Calculated properties

Hf2ZnGa (space group Amm2)
functional: GGA-PBEsol
volume of the conventional unit cell: 142.8 Å³
number of formula units Z: 2

HgSc2S4 (space group P-42m)
functional: r2SCAN meta-GGA
volume of the conventional unit cell (Z = 1): 184.7 Å³

BiSeBr (space group P6_3mc)
functional: HSE06+D3
volume of the conventional unit cell: 194.0 Å³
number of atoms in the cell: 6

Ti6Nb2Se (space group P-62m)
functional: r2SCAN meta-GGA
volume of the conventional unit cell (Z = 1): 155.2 Å³

WO (space group P42/mmc)
functional: r²SCAN+U
volume of the conventional unit cell (4 atoms): 52.32 Å³

IrRh3 (space group I4/mmm)
functional: optB88-vdW
volume of the conventional unit cell (8 atoms): 113.5 Å³

D022 TaAl3 (space group I4/mmm)
functional: revPBE+D3
volume of the conventional unit cell (Z = 2): 121.3 Å³

SiC (space group P63/mmc)
functional: DFT-LDA
volume of the conventional unit cell (4 atoms): 32.98 Å³

HfSn3SSe7 (space group P3m1)
functional: optB88-vdW
volume of the conventional unit cell (Z = 1): 317.6 Å³

LaIr2SnGe (space group P4/nmm)
functional: r2SCAN meta-GGA
volume of the conventional unit cell: 204.5 Å³
number of formula units Z: 2
volume per atom: 20.45 Å³

InTaO4 (space group C2/m)
functional: GGA-PBEsol
volume of the conventional unit cell: 341.4 Å³
number of atoms in the cell: 24

Fe2Si (space group P-62m)
functional: r2SCAN meta-GGA
volume of the conventional unit cell: 103.8 Å³
number of formula units Z: 3

ScSBr (space group Pmmn)
functional: r²SCAN+rVV10
volume of the conventional unit cell (6 atoms): 151.9 Å³

K2ZrTaS6 (space group Fm-3m)
functional: r2SCAN meta-GGA
volume of the conventional unit cell (Z = 4): 962.6 Å³

MnNi2 (space group I4_1/amd)
functional: r2SCAN meta-GGA
volume of the conventional unit cell: 275.8 Å³
number of formula units Z: 8
volume per atom: 11.49 Å³

MnFe (space group P6mm)
functional: MEAM (force field)
volume of the conventional unit cell: 73.38 Å³
number of formula units Z: 3

Ge3Sn (space group Cm)
functional: PET-OMAD-S (machine-learned potential)
volume of the conventional unit cell: 614.8 Å³
number of formula units Z: 6

KNaBaSn (space group F-43m)
functional: r²SCAN+D3(BJ)
volume of the conventional unit cell (16 atoms): 557.7 Å³

AuCuFe2As2 (space group P-4m2)
functional: GGA-PBE
volume of the conventional unit cell: 91.16 Å³
number of formula units Z: 1

GaAlTeSSe (space group P1)
functional: r2SCAN meta-GGA
volume of the conventional unit cell (Z = 2): 266.0 Å³

Au2MnGeSe4 (space group I-42m)
functional: vdW-DF2
remark: doubtful
volume of the conventional unit cell (16 atoms): 456.4 Å³
volume per atom: 28.53 Å³

ZnSe (space group C222)
functional: r2SCAN meta-GGA
volume of the conventional unit cell (Z = 6): 247.4 Å³
volume per atom: 20.62 Å³

MgPSe3 (space group R-3)
functional: r²SCAN+rVV10
volume of the conventional unit cell (hexagonal axes): 714.6 Å³
number of formula units Z: 6
volume per atom: 23.82 Å³

Ba2BiInS5 (space group Cmc2_1)
functional: r²SCAN+D3
volume of the conventional unit cell: 978.5 Å³
number of formula units Z: 4
volume per atom: 27.18 Å³